SnCu2Tl3Br9 in P-3m1 by r²SCAN+rVV10 -> Vzz at the Cu nucleus 0.35 ×10²¹ V/m², electric field gradient asymmetry η at the copper nucleus 0.00, size of the Cu NMR quadrupolar coupling CQ 1.86 MHz, highest ν_NQR(Cu) 0.928 MHz, Vzz at the Sn nucleus -0.20 ×10²¹ V/m², electric field gradient asymmetry η at the tin nucleus 0.00
MnH2CPO6 in C2/m by r²SCAN+U -> Vzz at the Mn nucleus 3.35 ×10²¹ V/m², electric field gradient asymmetry η at the manganese nucleus 0.22, size of the Mn NMR quadrupolar coupling CQ 26.8 MHz, highest ν_NQR(Mn) 7.95 MHz, Vzz at the H nucleus 2.95 ×10²¹ V/m², electric field gradient asymmetry η at the hydrogen nucleus 0.10